Compound & Symmetry & Method & Result \\
\hline
ZrRhPdZn & F$\bar{4}$3m & r2SCAN & states at the Fermi level per eV per atom of its element (Zr 4d) 0.79; states at the Fermi level per eV per atom of its element (Rh 4d) 0.54; states at the Fermi level per eV per atom of its element (Pd 4d) 0.35; states at the Fermi level per eV per atom of its element (Zn 3d) 0.009 \\
V$_3$AlC & Pnma & r2SCAN & states at the Fermi level per eV per atom of its element (V 3d) 1.11; states at the Fermi level per eV per atom of its element (Al 3p) 0.12; states at the Fermi level per eV per atom of its element (C 2p) 0.067 \\
Nb6RuAu & Pm-3 & r2SCAN & states at the Fermi level per eV per atom of its element (Nb 4d) 0.67; states at the Fermi level per eV per atom of its element (Ru 4d) 0.27; states at the Fermi level per eV per atom of its element (Au 5d) 0.27 \\
MnIr$_6$Al$_5$ & Cmmm & r2SCAN & states at the Fermi level per eV per atom of its element (Mn 3d) 0.19; states at the Fermi level per eV per atom of its element (Ir 5d) 0.16; states at the Fermi level per eV per atom of its element (Al 3p) 0.051 \\
Y$_7$C$_3$OI$_6$ & Pmma & r²SCAN+rVV10 & states at the Fermi level per eV per atom of its element (Y 4d) 0.52; states at the Fermi level per eV per atom of its element (C 2p) 0.035; states at the Fermi level per eV per atom of its element (O 2p) 0.045; states at the Fermi level per eV per atom of its element (I 5p) 0.025 \\
Pd2Cu8Zn & P-1 & r2SCAN & states at the Fermi level per eV per atom of its element (Pd 4d) 0.26; states at the Fermi level per eV per atom of its element (Cu 3d) 0.10; states at the Fermi level per eV per atom of its element (Zn 3d) 0.008 \\
CrNi$_7$ & Fm$\bar{3}$m & r2SCAN & states at the Fermi level per eV per atom of its element (Cr 3d) 1.64; states at the Fermi level per eV per atom of its element (Ni 3d) 1.12 \\
Mn$_5$Ni$_8$Sn$_3$ & R$\bar{3}$m & r2SCAN & states at the Fermi level per eV per atom of its element (Mn 3d) 0.24; states at the Fermi level per eV per atom of its element (Ni 3d) 0.66; states at the Fermi level per eV per atom of its element (Sn 5s) 0.052; states at the Fermi level per eV per atom of its element (Sn 5p) 0.37 \\
Cu$_2$ZnInS$_4$ & I$\bar{4}$2m & r2SCAN & states at the Fermi level per eV per atom of its element (Cu 3d) 0.98; states at the Fermi level per eV per atom of its element (Zn 3d) 0.031; states at the Fermi level per eV per atom of its element (In 5s) 0.006; states at the Fermi level per eV per atom of its element (In 5p) 0.030; states at the Fermi level per eV per atom of its element (S 3p) 0.57 \\
Hf$_2$Co & Pnma & r2SCAN & states at the Fermi level per eV per atom of its element (Hf 5d) 0.63; states at the Fermi level per eV per atom of its element (Co 3d) 0.54 \\
Ti4Mo3Rh & Pmmm & r2SCAN & states at the Fermi level per eV per atom of its element (Ti 3d) 0.98; states at the Fermi level per eV per atom of its element (Mo 4d) 1.19; states at the Fermi level per eV per atom of its element (Rh 4d) 0.25 \\
B1 cerium nitride & - & r2SCAN & states at the Fermi level per eV per atom of its element (Ce 5d) 0.29; states at the Fermi level per eV per atom of its element (Ce 4f) 1.44; states at the Fermi level per eV per atom of its element (N 2p) 0.025 \\
Ba$_2$CeAcSe$_4$ & P2/m & r²SCAN+rVV10 & states at the Fermi level per eV per atom of its element (Ba 5d) 0.56; states at the Fermi level per eV per atom of its element (Ce 5d) 0.76; states at the Fermi level per eV per atom of its element (Ce 4f) 1.55; states at the Fermi level per eV per atom of its element (Ac 6d) 0.84; states at the Fermi level per eV per atom of its element (Ac 5f) 0.084; states at the Fermi level per eV per atom of its element (Se 4p) 0.045 \\
LaCu$_3$Ni$_4$O$_{12}$ & Im$\bar{3}$ & r²SCAN+U & states at the Fermi level per eV per atom of its element (La 5d) 0.014; states at the Fermi level per eV per atom of its element (La 4f) 0.006; states at the Fermi level per eV per atom of its element (Cu 3d) 0.068; states at the Fermi level per eV per atom of its element (Ni 3d) 0.21; states at the Fermi level per eV per atom of its element (O 2p) 0.19 \\
RbBa2Os3O12 & R-3m & r2SCAN & states at the Fermi level per eV per atom of its element (Ba 5d) 0.033; states at the Fermi level per eV per atom of its element (Os 5d) 0.34; states at the Fermi level per eV per atom of its element (O 2p) 0.057 \\
SrCa$_2$Pd & Pnma & r2SCAN & states at the Fermi level per eV per atom of its element (Sr 4d) 0.61; states at the Fermi level per eV per atom of its element (Ca 3d) 0.37; states at the Fermi level per eV per atom of its element (Pd 4d) 0.067 \\
TaRh$_2$ & I4$_1$/amd & r2SCAN & states at the Fermi level per eV per atom of its element (Ta 5d) 0.40; states at the Fermi level per eV per atom of its element (Rh 4d) 0.41 \\
Ca$_4$Au$_3$In & Pmm2 & r2SCAN & states at the Fermi level per eV per atom of its element (Ca 3d) 0.47; states at the Fermi level per eV per atom of its element (Au 5d) 0.041; states at the Fermi level per eV per atom of its element (In 5s) 0.028; states at the Fermi level per eV per atom of its element (In 5p) 1.03 \\
Sr2MgIn3 & Cm & r2SCAN & states at the Fermi level per eV per atom of its element (Sr 4d) 0.36; states at the Fermi level per eV per atom of its element (In 5s) 0.027; states at the Fermi level per eV per atom of its element (In 5p) 0.39 \\
Ba2RhPt3Ga4 & P-4m2 & r2SCAN & states at the Fermi level per eV per atom of its element (Ba 5d) 0.38; states at the Fermi level per eV per atom of its element (Rh 4d) 0.26; states at the Fermi level per eV per atom of its element (Pt 5d) 0.21; states at the Fermi level per eV per atom of its element (Ga 4s) 0.078; states at the Fermi level per eV per atom of its element (Ga 4p) 0.38 \\
Sr$_2$CuAuAl$_4$ & Amm2 & r2SCAN & states at the Fermi level per eV per atom of its element (Sr 4d) 0.50; states at the Fermi level per eV per atom of its element (Cu 3d) 0.081; states at the Fermi level per eV per atom of its element (Au 5d) 0.074; states at the Fermi level per eV per atom of its element (Al 3p) 0.39 \\
Ca$_2$CoGa$_3$ & P6$_3$/mmc & r2SCAN & states at the Fermi level per eV per atom of its element (Ca 3d) 0.24; states at the Fermi level per eV per atom of its element (Co 3d) 0.97; states at the Fermi level per eV per atom of its element (Ga 4s) 0.025; states at the Fermi level per eV per atom of its element (Ga 4p) 0.29 \\
Y$_4$Ru$_2$Zn & R$\bar{3}$m & r2SCAN & states at the Fermi level per eV per atom of its element (Y 4d) 0.63; states at the Fermi level per eV per atom of its element (Ru 4d) 0.37; states at the Fermi level per eV per atom of its element (Zn 3d) 0.007 \\
ordered TaSe$_{1.5}$S$_{0.5}$ & P$\bar{6}$m2 & r²SCAN+rVV10 & states at the Fermi level per eV per atom of its element (Ta 5d) 0.94; states at the Fermi level per eV per atom of its element (Se 4p) 0.13; states at the Fermi level per eV per atom of its element (S 3p) 0.14 \\